Computed values

Mobile electrons in chalcopyrite BeSnAs2 was studied in r²SCAN+SOC (remark: The undoped crystal's own electrons and holes change the coefficient by 10 μV/K or more up to 10¹⁸ per cm³ at 900 K, and the second set's often at heavier doping and lower temperature too. Those values hang on the gap, and on giving electrons and holes the same relaxation time. r2SCAN usually makes a gap too narrow. HSE06 gives these bands a gap of 1.22 eV), where its peak τ-scaled power factor σS²/τ at 300 K equals 15 ×10¹⁰ W/(m K² s), its peak τ-scaled power factor σS²/τ at 600 K equals 54 ×10¹⁰ W/(m K² s) and its peak τ-scaled power factor σS²/τ at 900 K equals 100 ×10¹⁰ W/(m K² s).

Within r2SCAN, Ba2PdAg3 (Fmmm) is found to have a reflectivity for light of wavelength 450 nm of 42 %, a reflectivity for light of wavelength 550 nm of 50 %, a reflectivity for light of wavelength 633 nm of 51 % and a reflectivity for light of wavelength 650 nm of 51 %.